gamma-Ba4Ta2O9 (P6_3/m, no. 176) was studied in r²SCAN, where its volume of the conventional unit cell equals 532.4 Å³ and its number of formula units Z equals 2. AlB3N4 (Cm, no. 8) was studied in GGA-PBEsol, where its cell volume (Z = 2) equals 112.1 Å³ and its volume per atom equals 7.009 Å³.